Calculated properties

According to DFT-HSE06, the monoclinic BiAsN (0 0 1) surface (Cm, no. 8) (outermost layer N, subsurface N, Bi and As, from the bulk band edges) has an E_vac − E_CBM of 3.1 eV.

At the r²SCAN+rVV10 with HSE06 band edges level, the W2C (010) (Pbcn)/Te2O5 (001) (P21) interface (remark: this method failed a lab check: a barrier's change between two metals on one substrate) shows an n-type Schottky barrier of 1.04 eV and a p-type Schottky barrier of 2.29 eV.

At the DFT-r2SCAN level, tetragonal Sn2Ir2Sr (I4/mmm, no. 139) shows a calculated band gap with SOC of 0.00 eV.

According to DD-RSH-CAM, an In-on-Rb antisite defect (In_Rb) in triclinic Rb2In2Te6O16 (P-1, no. 2) (remark: further charges may be stable) has an ε(+1/+2) − Ev of 2.55 eV, an Ec − ε(+1/+2) of 3.19 eV, an ε(0/+1) − Ev of 2.56 eV and an Ec − ε(0/+1) of 3.17 eV.

According to DFT-r2SCAN, tetragonal Rh5Ti4Sc (P4/mmm, no. 123) has a mean Sc Bader volume of 10.6 Å3, a mean Ti Bader volume of 9.5 Å3 and a mean Rh Bader volume of 20.6 Å3.

At the r²SCAN+rVV10 level, C10H6Br6HgN2 (C2/m) shows a Pugh's ductility index (B/G) of 2.58, a longitudinal sound velocity vL of 2.48 km/s, a S-wave velocity VS of 1.26 km/s, a mean sound speed of 1.41 km/s, a Debye temperature (ΘD) of 166 K and a κph,min of 0.44 W/m-K.

At the DFT-r2SCAN level, cubic Co3Mg3Si8 (F-43m, no. 216) shows a lightness (L*) of 76, a CIELAB red-green coordinate a* of -1, a color parameter b* of -2 and a CIELAB chroma C* of 2.

At the r²SCAN+rVV10 level, KTl2VO4 (Pmn21) shows an E_f of -1.9 eV/atom.

According to DFT-r2SCAN, rhombohedral Th2BaO2N2 (R-3m, no. 166) has an E_f of -2.6 eV/atom.

At the DFT-r2SCAN level, tetragonal dysprosium vanadate (I41/amd, no. 141) shows a Dy-projected mean phonon frequency of 135 cm-1, a V-projected mean phonon frequency of 434 cm-1 and an O-projected mean phonon frequency of 436 cm-1.

At the DFT-r2SCAN level, monoclinic Pt3RhW2 (C2, no. 5) shows an average volume per atom of 15 Å³ per atom.

At the DFT-HSE06 level, cubic SnV6Sb (Pm-3, no. 200) shows a K0 of 193 GPa.

According to r²SCAN+rVV10, monoclinic SnAl2GaSe6 (C2/c, no. 15) has a minimum aluminum–selenium bond distance d_min of 2.32 Å, a minimum gallium–selenium bond distance d_min of 2.41 Å and a minimum tin–selenium bond distance d_min of 2.77 Å.

According to DFT-r2SCAN, HfNbSi2 (P21/m) has a theoretical density of 8.46 g/cm³, an energy above the convex hull of competing phases of 76 meV atom⁻¹, a cohesive energy (E_coh) of 6.26 eV/atom and an electronic DOS g(EF) of 0.46 per eV per atom.

At the DFT-r2SCAN level, tetragonal ZnNi3Sc4 (P4/mmm, no. 123) shows an interband ε2 at 3 eV of 11 and an interband ε2 at 5 eV of 8.1.

According to DFT-r2SCAN, Pd2Pt5Zn2 (C2/m) has a 4d orbital population per Pd atom (occupied states) of 9.3, a centroid of the occupied Pd 4d PDOS (EF = 0) of -2.82 eV, a 5d orbital population per Pt atom (occupied states) of 9.1, a centroid of the occupied Pt 5d PDOS (EF = 0) of -3.11 eV, a 3d orbital population per Zn atom (occupied states) of 10 and a centroid of the occupied Zn 3d PDOS (EF = 0) of -7.15 eV.

According to r²SCAN+U+rVV10 shifted to the HSE06 gap, triclinic C12H20CoN2O12 (P-1, no. 2) has a long-wavelength refractive index of 1.76, an electronic dielectric constant of 3.09, a n at 589 nm of 1.82, a double refraction at long wavelengths of 0.491, an optical anisotropy Δn (589 nm) of 0.594 and an Abbe number Vd of 15.

At the DFT-r2SCAN level, triclinic Sm3BO3S3 (P-1, no. 2) shows a principal component of the electric field gradient at the boron site of 2.72 ×10²¹ V/m², a B quadrupolar asymmetry parameter ηQ of 0.04, an absolute value of the nuclear quadrupole coupling constant of boron of 2.67 MHz and a highest ν_NQR(B) of 1.33 MHz.

According to DFT-r2SCAN, MgAu6Zn5 (Cmmm) has an average imaginary part of the interband relative permittivity (800–2500 nm) of 23.

According to DFT-r2SCAN, orthorhombic Zn5Au5La2 (Pmmm, no. 47) has an E_f of -0.6 eV/atom.

According to PET-OMat-S+D3(BJ) (machine-learned potential), CdO (R3m) has a lowest zone-centre optic mode frequency (negative when imaginary) of 48.37 cm-1.

According to DFT-r2SCAN, CoRu4Ir (Amm2) has a principal component of the electric field gradient at the cobalt site of -0.59 ×10²¹ V/m², a Co quadrupolar asymmetry parameter ηQ of 0.81, an absolute value of the nuclear quadrupole coupling constant of cobalt of 6.00 MHz and a highest ν_NQR(Co) of 1.20 MHz.

According to r²SCAN+rVV10, tetragonal ZrTbSb (I4/mmm, no. 139) has an average imaginary part of the interband relative permittivity (800–2500 nm) of 24.

According to r²SCAN+U shifted to the HSE06 gap, tetragonal cobalt gallate (P4122, no. 91) has an E_onset (direct absorption, α = 1/μm) of 4.00 eV, a calculated E_onset − Eg of 1.15 eV, an E_onset (direct absorption, α = 10/μm) of 4.76 eV, a 589 nm absorption coefficient due to k-conserving transitions of 0.00 per μm and an ideal solar cell efficiency for a 0.5 μm thick absorber with direct absorption only of 0.5 %.

At the DFT-r2SCAN level, a film of Cd on InAlAs2 (110) shows an interfacial energy γ of 0.464 J/m².

At the AFQMC on cohesion (against r²SCAN) level, SrZrO3 (R-3) shows a cohesive energy correction ΔE_coh from AFQMC of 0.05 eV/atom.

According to HISS, orthorhombic lutetium monogermanide (Cmcm, no. 63) (with the lattice vectors of YGe) has a calculated band-gap energy of 0.0 eV.

According to PBE0, a pair made of a Hf-on-Ge substitution and a Hf-on-Ge substitution (Hf_Ge–Hf_Ge) in α-quartz germanium oxide has an ε(0/+1) − Ev of 1.24 eV.

At the DFT-HSE06 level, tetragonal LaCaLi2F8 (I-4, no. 82) shows a largest sphere-integrated F moment magnitude of 0.15 μB.

At the DFT-r2SCAN level, Sr3BiRhO6 (R-3c) (at 600 K) shows a 50% quantile of the κL-weighted phonon frequency distribution of 51 cm-1 and a 90% quantile of the κL-weighted phonon frequency distribution of 205 cm-1.

At the DFT-HSE06 level, a pair made of a C-on-N substitution and a B-on-Al substitution (C_N–B_Al) in w-aluminum nitride (remark: B_Al–C_N(+5) has rearranged away from the named sites; B_Al–C_N(+5) may not be converged) shows a metastable ε(+4/+5) − Ev of 0.62 eV and a metastable Ec − ε(+4/+5) of 4.98 eV.

At the DFT-r2SCAN level, triclinic ZnAgF5 (P-1, no. 2) shows an elastic stiffness constant C44 of 23.4 GPa, an elastic stiffness constant C55 of 25.9 GPa, an elastic stiffness constant C66 of 37.9 GPa, an elastic stiffness constant C14 of -14.1 GPa, an elastic stiffness constant C15 of 1.7 GPa and an elastic stiffness constant C16 of 7.3 GPa.